With Meep, on r2SCAN with the gap of HSE06, we obtain for SrTi2SnO6 [R3m, rhombohedral] a metalens zone efficiency at 532 nm of 62 %.